DFT results

Q: What does DFT (LDA) give for TiWCuAl (No. 216)?
A: The formation energy from the elements is 0.09 eV/atom.

Task: estimate the DFT (r2SCAN) result for β-GaS (P63/mmc).
Answer: formation energy from the elements -0.78 eV/atom
In experiments on it, the formation enthalpy is -50 kcal/mol, or -1.08 eV/atom (298 K).

Task: estimate the r2SCAN+rVV10 result for PtSn2S6 (P-31m).
Answer: formation energy from the elements -0.52 eV/atom

Q: What does PET-OMAD-S (machine-learned potential) give for Cs3RbPd2C4 (No. 8)?
A: The formation energy from the elements is 0.06 eV/atom.

Task: estimate the DFT (r2SCAN) result for SrInGa (No. 187).
Answer: formation energy from the elements -0.55 eV/atom

Q: What does PET-OMat-S (machine-learned potential) give for TiAgCu2 (I-4m2)?
A: The formation energy from the elements is 0.05 eV/atom.

Q: What does hybrid DFT (HSE06) give for LuGaTeO6 (No. 149)?
A: The formation energy from the elements is -2.08 eV/atom.

Task: estimate the DFT (r2SCAN) result for WP (P63/mmc).
Answer: formation energy from the elements -0.35 eV/atom

Q: What does DFT-PBE give for ScZrPt (No. 70) (no spin)?
A: The formation energy from the elements is -0.80 eV/atom.

Task: estimate the DFT (r2SCAN) result for SrAg2S2 (No. 164).
Answer: formation energy from the elements -1.06 eV/atom

Q: What does DFT (r2SCAN) give for W5Mo3 (No. 155)?
A: The formation energy from the elements is 0.10 eV/atom.

Q: What does DFT (r2SCAN) give for HfRhGe (No. 62)?
A: The formation energy from the elements is -0.94 eV/atom.

Task: estimate the DFT-PBEsol result for perovskite-type YRh3B.
Answer: formation energy from the elements -0.78 eV/atom

Task: estimate the DFT-PBEsol result for ZrIrBe (No. 62).
Answer: formation energy from the elements -0.72 eV/atom

Q: What does DFT (r2SCAN) give for LiEu2MgH6 (P4/mmm)?
A: The formation energy from the elements is -0.46 eV/atom.

Task: estimate the r2SCAN+D4 result for GeCl2F2 (No. 14).
Answer: formation energy from the elements -1.83 eV/atom

Q: What does r2SCAN+rVV10 give for AgAu3O6 (No. 1)?
A: The formation energy from the elements is -0.16 eV/atom.

Q: What does r2SCAN+rVV10 give for MgGaSbTe (P3m1)?
A: The formation energy from the elements is -0.57 eV/atom.

Task: estimate the DFT (r2SCAN) result for ThRh2B2C (I4/mmm).
Answer: formation energy from the elements -0.74 eV/atom

Q: What does DFT (r2SCAN) give for Ta6C2N (No. 162)?
A: The formation energy from the elements is -0.80 eV/atom.

Task: estimate the DFT (r2SCAN) result for CsCN (R3m).
Answer: formation energy from the elements -0.38 eV/atom
When CsCN (Pm-3m) is measured, the formation enthalpy is -27 kcal/mol (298 K).

Q: What does rev-vdW-DF2 give for CaC2-I (No. 139)?
A: The formation energy from the elements is -0.11 eV/atom.
Experiment gives it a formation enthalpy of -62.7 kJ/mol (298 K).

Q: What does DFT-PBEsol give for HgZn2SSe2 (No. 119)?
A: The formation energy from the elements is -0.53 eV/atom.

Q: What does DFT-PBE give for InS (No. 58)?
A: The formation energy from the elements is -0.52 eV/atom.
Measurements on it find a formation enthalpy of -33.6 kcal/mol (298 K, combustion calorimetry).